First-principles data

Formula & Space group & Case & Method & Remark & Result \\
\hline
Rb$_2$Y$_2$PuS$_6$ & C2/m & - & r2SCAN+rVV10 & - & energy above the hull (EAH) 22 meV atom⁻¹; crystal binding energy relative to isolated atoms 5.02 eV atom⁻¹; calculated density 4.05 g/cm³; spin-orbit-corrected formation energy per atom -2.078 eV atom⁻¹ \\
wurtzite GaN & P6$_3$mc & Mn–S defect pair (MnGa–SN) & HSE06 hybrid DFT & shallow levels aren't counted & highest thermodynamically stable charge state 2 e; lowest stable charge state q$_{min}$ 0 e \\
(SiO$_2$)$_{0.582}$(Y$_2$O$_3$)$_{0.262}$(Sc$_2$O$_3$)$_{0.106}$(Al$_2$O$_3$)$_{0.05}$ glass & - & - & r2SCAN meta-GGA & a learned potential made the glass & per-atom formation energy -3.381 eV atom⁻¹ \\
Ag$_2$CdPdF$_6$ & C2/m & - & r2SCAN meta-GGA & - & Ag 4d orbital occupancy per atom 9.9; occupied Ag 4d band center relative to the valence band maximum -1.24 eV; Cd 4d orbital occupancy per atom 9.9; occupied Cd 4d band center relative to the valence band maximum -6.93 eV; Pd 4d orbital occupancy per atom 8.4; occupied Pd 4d band center relative to the valence band maximum -2.10 eV \\
Si$_{67}$N$_{17}$H$_{16}$ glass (density 2.361 g/cm³) & - & - & r2SCAN meta-GGA & a learned potential made the glass & static relative permittivity 13.112 \\
Ni$_5$InSb & P4/mmm & - & r2SCAN meta-GGA & - & colour parameter L* 83; CIELAB a* 1; CIELAB yellow-blue coordinate b* 9; colour coordinate C* (CIELAB) 9 \\
TiMoSiGe & Pmm2 & Ge-site Bi (BiGe), 1/8 substitution & DFT-LDA & doubtful: it includes the strain energy of another functional's geometry & substitution energy 1.7 eV \\
Sr$_6$AsP$_3$ & P2$_1$/c & - & r2SCAN+rVV10 & - & energy separation between the two highest valence bands 0.00 eV \\